## Mg2RuGe [P63/mmc]
DFT-r2SCAN results
line resistivity at 8 nm linewidth and 300 K (square cross-section, r2SCAN with any spin-orbit coupling correction): 39.9 μΩ cm
Drude relaxation time at 300 K (r2SCAN, with any spin-orbit correction): 5.2 fs
phonon-limited electrical resistivity at 77 K from the Ziman formula: 7.08 μΩ cm
ħω_p (r2SCAN, incl. any SOC correction): 5.07 eV
phonon-limited TCR at 300 K (r2SCAN, including any SOC correction): 0.351 % per K
resistivity along the most resistive direction divided by that along the least resistive (r²SCAN, any spin-orbit correction included): 1.80

## Cu4AlSi [C2/m]
DFT-r2SCAN results
line resistivity at 8 nm linewidth and 300 K (square cross-section, r2SCAN with any spin-orbit coupling correction): 17.5 μΩ cm
Drude relaxation time at 300 K (r2SCAN, with any spin-orbit correction): 12.6 fs
phonon-limited resistivity at 77 K from the Ziman formula (r2SCAN, including any spin-orbit correction): 1.02 μΩ cm
ħω_p (r2SCAN, incl. any SOC correction): 7.04 eV
phonon-limited TCR at 300 K (r2SCAN, including any SOC correction): 0.380 % per K
resistivity anisotropy ρ_max/ρ_min: 1.54

## Y3GaN [Pm-3m]
DFT-r2SCAN results
line resistivity at 8 nm linewidth and 300 K (square cross-section, r2SCAN with any spin-orbit coupling correction): 54.8 μΩ cm
Drude relaxation time at 300 K (r2SCAN, with any spin-orbit correction): 17.2 fs
phonon-limited resistivity at 77 K from the Ziman formula (r2SCAN, including any spin-orbit correction): 3.85 μΩ cm
ħω_p (r2SCAN, incl. any SOC correction): 3.25 eV
temperature coefficient of resistivity (TCR) due to electron-phonon scattering at 300 K: 0.383 % per K
resistivity along the most resistive direction divided by that along the least resistive (r²SCAN, any spin-orbit correction included): 1.00